Simulation summary

Crystal & Space group & Functional & Result \\
\hline
SrAg$_{2}$O$_{2}$ & I4$_{1}$/amd & r2SCAN & electron density of states mass 1.3 m_e; effective density of conduction states at 300 K 3.6e+19 per cm³; distance to the next conduction band 0.56 eV; hole mass 1.5 m_e; hole density of states mass 2.4 m_e; effective density of valence states at 300 K 9.3e+19 per cm³ \\
CsBaCoF$_{6}$ & Imma & r2SCAN+U & electron density of states mass 27 m_e; effective density of conduction states at 300 K 3.4e+21 per cm³; distance to the next conduction band of its spin 0.03 eV; hole mass 19 m_e; hole density of states mass 9.5 m_e; effective density of valence states at 300 K 7.4e+20 per cm³ \\
AgGaO2 & R3m & r2SCAN & electron density of states mass 0.25 m_e; effective density of conduction states at 300 K 3.1e+18 per cm³; hole mass 1.7 m_e; hole density of states mass 5.6 m_e; effective density of valence states at 300 K 3.4e+20 per cm³; distance to the next valence band 0.62 eV \\
FrGdSe$_{4}$ & P4/nbm & r2SCAN+rVV10 & electron density of states mass 1.9 m_e; effective density of conduction states at 300 K 6.7e+19 per cm³; distance to the next conduction band of its spin 0.25 eV; hole mass 0.53 m_e; hole density of states mass 1.3 m_e; effective density of valence states at 300 K 3.7e+19 per cm³ \\